Ba4Pb2BiAsSb2 (Pm) / DFT (r2SCAN) / unit cell volume: 414.4 Å³ / number of atoms in the cell: 10
TiRuAgPt (Pmmm) / BEEF-vdW / unit cell volume (4 atoms): 62.35 Å³ / volume per atom: 15.59 Å³
AuCu (R-3m) / LAK / cell volume V (hexagonal axes, 6 atoms): 96.05 Å³ / volume per atom: 16.01 Å³
SrInN (P4/nmm) / DFT-PBEsol / volume of the unit cell (6 atoms): 121.9 Å³ / volume per atom: 20.32 Å³
Rh2PdIn3Ge4 (I4/mmm) / DFT (r2SCAN) / conventional cell volume: 736.8 Å³ / number of atoms in the cell: 40
WRh3 (P6_3/mmc) / DFT-PBEsol / cell volume (8 atoms): 110.9 Å³ / volume per atom: 13.86 Å³
TiMnAu6 (C2/m) / DFT (r2SCAN) / unit cell volume: 271.4 Å³ / number of atoms in the cell: 16
In7Pb2 (P-31m) / DFT-PBEsol / unit cell volume: 240.2 Å³ / number of formula units Z: 1 / volume per atom: 26.69 Å³
lead zirconate (P4mm) / SevenNet-0 (machine-learned potential) / unit cell volume (5 atoms): 76.14 Å³
La3NiPt (P2_1/m) / DFT (r2SCAN) / unit-cell volume (10 atoms): 271.0 Å³
UWB4 (Cmmm) / DFT-PBEsol / cell volume: 245.8 Å³ / number of atoms in the cell: 24
TiFeRu2 (Fm-3m) / DFT (r2SCAN) / unit cell volume: 220.5 Å³ / number of formula units Z: 4
pilsenite (Bi4Te3) / PET-OMat-S (machine-learned potential) / cell volume (hexagonal axes, Z = 3): 749.2 Å³ / volume per atom: 35.68 Å³
Mo6Ni11C5 (C2/m) / DFT-PBE / volume of the unit cell: 471.2 Å³ / number of formula units Z: 2 / volume per atom: 10.71 Å³
Pb2Zr3O8 (C2/m) / hybrid DFT (HSE06) / unit-cell volume: 425.3 Å³ / number of formula units Z: 2
germanium ditelluride (P2_1/c) / HSE06+D3(BJ) / conventional cell volume: 362.4 Å³ / number of atoms in the cell: 12
SrCaCoMoO6 (P4_2/m) / DFT-PBEsol / unit cell volume (Z = 2): 232.2 Å³
Mg6SeS5 (C2/m) / DFT (r2SCAN) / unit-cell volume (Z = 2): 434.2 Å³
Cd2SeTe (P-4m2) / PBEsol+D3(BJ) / unit cell volume: 119.4 Å³ / number of formula units Z: 1
ZrCu2As2 (P6_3/mmc) / r2SCAN+rVV10 / unit cell volume (Z = 2): 170.0 Å³
SnSbSF3 (Pm) / DFT (r2SCAN) / conventional cell volume (Z = 1): 130.4 Å³ / volume per atom: 21.74 Å³
KNa2P (Pmmn) / r2SCAN+rVV10 / cell volume V: 219.5 Å³ / number of atoms in the cell: 8
gamma-copper(I) bromide (F-43m) / r2SCAN+rVV10 / unit-cell volume (8 atoms): 177.3 Å³
U2TlSe6 (Immm) / DFT-PBEsol / unit cell volume (Z = 2): 458.7 Å³